First-principles data

| Compound | Space group | Case | Theory | Remark | Result |
|---|---|---|---|---|---|
| hexagonal ScCo6Sn6 | P6/mmm, hexagonal | - | r²SCAN | - | Vzz at the Sc nucleus -1.49 ×10²¹ V/m²; η of the EFG at Sc 0.00; absolute value of the nuclear quadrupole coupling constant of scandium 7.91 MHz; position of the highest-frequency peak in the scandium NQR spectrum 1.69 MHz; Vzz at the Co nucleus 5.59 ×10²¹ V/m²; η of the EFG at Co 0.92 |
| tetragonal V5Mn4Ru | P4/mmm, tetragonal | - | r²SCAN | - | average Bader volume of V 11.1 Å3; average Bader volume of Mn 14.7 Å3; average Bader volume of Ru 18.4 Å3 |
| Ca2MnBr6 | - | Se substituting for Br (next to 2 Ca and 1 Mn) in a sheet, 1 in 18 | GGA-PBEsol | doubtful | ionization potential (IP) 6.18 eV |
| cubic Cu4AgSb | F-43m, cubic | - | r²SCAN | - | shear modulus G 47.6 GPa; Young's modulus 126 GPa; Poisson ratio (ν) 0.33; density 9.32 g cm⁻³; bulk modulus of elasticity 121 GPa; Ranganathan–Ostoja-Starzewski anisotropy index 0.09 |
| rhombohedral ZnSnAsP | R3m, rhombohedral | - | HSE06+SOC | - | undoped Seebeck coefficient at 300 K -588 uV/K; undoped Seebeck coefficient at 600 K -298 uV/K; undoped Seebeck coefficient at 900 K -218 uV/K |
| monoclinic AgTe4 | C2, monoclinic | temperature: 600, bands: hse06, carriers: electrons, doping: 19 | phonons at Γ and the response to a field (r²SCAN+rVV10) | - | static permittivity entered in the AMSET transport calculation 38.3; ħω_po 11 meV |
| Fe3Al(110)/GdScO3(001) stack | - | - | r²SCAN+rVV10 | this method failed a lab check: work of separation | work of separation W_sep 1.69 J m⁻² |
| trigonal ordered CdSe0.5S0.5 | P3m1, trigonal | fluorine-for-selenium substitution | DD-RSH-CAM | further charges may be stable | ε(1+/1−) − Ev 2.19 eV; Ec − ε(1+/1−) 0.07 eV |
| tetragonal Co4Rh | I4/m, tetragonal | ε_biax = +1% in the (001) plane | r²SCAN | - | lattice parameter along the a axis 5.765 Å; lattice constant c 3.526 Å; density 9.597 g cm⁻³; ⟨dNN⟩ 2.515 Å; shortest center-to-vertex distance in the Rh coordination polyhedron 2.557 Å; longest Rh–X distance (X = first-shell neighbor) 2.569 Å |
| tetragonal Ni9ZnSi2 | P4/mmm, tetragonal | - | r²SCAN | - | volume per atom 10.6 Å³ per atom |
| rhombohedral Ti3Nb2V2N7 | R3m, rhombohedral | ε_biax = +1.5% in the (0001) plane | r²SCAN | - | strain along the (0001) plane normal -1.429 % |
| TaC(100)/Mo3Ge(100) stack | - | - | r²SCAN+rVV10 | - | work of separation W_sep 2.86 J m⁻²; shortest distance across the interface 2.04 Å; junction contact potential -0.50 eV |